DFT results

Ga2Al2P3As [Pm]
functional: GFN1-xTB (tight binding)
volume of the unit cell: 176.4 Å³
number of formula units Z: 1

antigorite m = 17 (Mg48Si34O85(OH)62)
functional: RPBE
volume of the unit cell: 3204 Å³
number of atoms in the cell: 291

Hf3NbC2N2 [R-3m]
functional: r2SCAN
volume of the unit cell (hexagonal axes): 281.8 Å³
number of atoms in the cell: 24

InGaPAs [P3m1]
functional: HSE06
volume of the unit cell: 292.0 Å³
number of formula units Z: 3

scheelite-type YVO4 [I41/a]
functional: PBEsol
volume of the unit cell: 278.9 Å³
number of atoms in the cell: 24
volume per atom: 11.62 Å³

Pd5Au5Zn2 [C2/m]
functional: r2SCAN
volume of the unit cell (24 atoms): 377.0 Å³

B2 ScAg [Pm-3m]
functional: MACE-MPA-0 (machine-learned potential)
volume of the unit cell: 40.89 Å³
number of atoms in the cell: 2
volume per atom: 20.44 Å³

Zn2Ga2O5 [R3m]
functional: r2SCAN
volume of the unit cell (hexagonal axes, Z = 3): 296.0 Å³

Ga2Al3AsSb4 [Cm]
functional: PET-OMat-S+D3(BJ) (machine-learned potential)
volume of the unit cell (20 atoms): 554.4 Å³
volume per atom: 27.72 Å³

K2TiN2 [P-3m1]
functional: HSE06
volume of the unit cell (Z = 1): 92.34 Å³

HgIn4Sb4S [R3m]
functional: PBEsol
volume of the unit cell (hexagonal axes): 987.5 Å³
number of atoms in the cell: 30
volume per atom: 32.92 Å³

L12 Ni3Pd
functional: rVV10
volume of the unit cell (Z = 1): 49.37 Å³

HgCo3Si4O11Cl2 [Cm]
functional: r2SCAN+U+rVV10
volume of the unit cell (42 atoms): 548.1 Å³

Cd4Zn2S3Se3 [P-3m1]
functional: r2SCAN
volume of the unit cell: 243.1 Å³
number of formula units Z: 1
volume per atom: 20.26 Å³

LaIr2Al [R-3m]
functional: r2SCAN
volume of the unit cell (hexagonal axes): 658.8 Å³
number of formula units Z: 9

CaRe4Si2 [Pnnm]
functional: r2SCAN
volume of the unit cell: 223.9 Å³
number of formula units Z: 2

(N2)(N2O4) [P21/c]
functional: r2SCAN+rVV10
volume of the unit cell: 231.5 Å³
number of atoms in the cell: 16

LiPt4CuZnAl [P4/mmm]
functional: PBEsol
volume of the unit cell: 108.2 Å³
number of formula units Z: 1
volume per atom: 13.53 Å³

ScRhGaAl4 [P4/mmm]
functional: r2SCAN
volume of the unit cell (7 atoms): 117.3 Å³

gamma-CaP2O6 [Cc]
functional: r2SCAN
volume of the unit cell: 943.9 Å³
number of formula units Z: 8

La17YBi6O36 [P1]
functional: r2SCANh
volume of the unit cell: 1074 Å³
number of atoms in the cell: 60

V4SiSe8 [F-43m]
functional: MS-B86bl
volume of the unit cell (Z = 4): 1105 Å³

Pb3Zn3S2Se4 [P-3m1]
functional: LDA
volume of the unit cell (12 atoms): 263.5 Å³
volume per atom: 21.96 Å³

NbRu4Al3 [I4/mmm]
functional: PET-MAD-S 1.6 (machine-learned potential)
volume of the unit cell (Z = 4): 446.5 Å³
volume per atom: 13.95 Å³